Simulation summary

According to r2SCAN0, tetragonal HeCs₂SiF₆ in I4/mmm, No. 139 has a net moment of 0.00 μB/formula unit. According to r2SCAN+rVV10, C14 YOs₂ has a net moment of 0.00 μB/formula unit. At the r2SCAN+U+rVV10 level, triclinic Pb₅Ti₅O₁₄ in P1, No. 1 shows a net moment of 0.00 μB/formula unit. According to DFT-r2SCAN, monoclinic Fe₈Co₂Ge in C2/m, No. 12 has a net moment of 25.00 μB/formula unit. According to DFT-r2SCAN, tetragonal HgPdF₄ in I4/mcm, No. 140 has a net moment of 0.00 μB/formula unit. According to RPBE, La2FeAlO6 in P4/mmm (remark: another spin order may be lower) has a net moment of 2.98 μB/formula unit. At the DFT-r2SCAN level, rokühnite (H₄FeO₂Cl₂) (remark: other calculations of this phase find no net moment) shows a net moment of 4.00 μB/formula unit. According to DFT-r2SCAN, orthorhombic YMnAl₂ in Cmcm, No. 63 has a net moment of 3.18 μB/formula unit. At the DFT-r2SCAN level, tetragonal RhSn₄ in P4/mmm, No. 123 shows a net moment of 0.00 μB/formula unit. According to optB86b-vdW, rhombohedral NbSi₂P₄ in R3m, No. 160 has a net moment of 0.00 μB/formula unit. According to DFT-r2SCAN, tetragonal Fe₅CoPd₂Ni₂ in P4/mmm, No. 123 (remark: another spin order may be lower) has a net moment of 19.28 μB/formula unit. At the DFT-PBE level, TaSi2 in I4/mmm shows a net moment of 0.00 μB/formula unit. At the r2SCAN+D3(BJ) level, trigonal MnS₂O₆F₂ in P3̄, No. 147 (remark: other calculations of this phase find no net moment) shows a net moment of 5.00 μB/formula unit. At the r2SCAN+U+rVV10 level, rhombohedral NaVI₃ in R3c, No. 161 shows a net moment of 3.0 μB/formula unit. According to r2SCAN+U, Rb2MnU3O11 in R-3c has a net moment of 5.00 μB/formula unit. At the DFT-r2SCAN level, Sr7Al2Ti4V2As2O17 in I4/mmm shows a net moment of 0.00 μB/formula unit.